LiTaO₂ (space group R3m) by HSE → hole Fermi surface complexity factor (HSE06) 1.0, HSE06 hole effective mass along the lightest direction 0.57 m_0, maximum effective mass of holes over all directions with the HSE06 hybrid functional 1.07 m_0, assured N_v*K* for holes (HSE06) 1.0, assured DOS mass m_d* for holes from HSE06 0.68 m_0